First-principles data

Q: What does DFT-PBEsol give for orthorhombic TiWO$_{5}$ in #26?
A: The conventional cell volume (14 atoms) is 223.5 Å³.

Q: What does PET-OMat-S (machine-learned potential) give for brownmillerite-type Ca$_{2}$Al$_{2}$O$_{5}$?
A: The conventional cell volume (36 atoms) is 418.3 Å³ and the volume per atom is 11.62 Å³.